First-principles data

With DFT (PBEsol), we obtain for rhombohedral Ti3CrGe4 (titanium chromium germanide) [R-3m] a unit-cell volume (hexagonal axes, 24 atoms) of 378.0 Å³.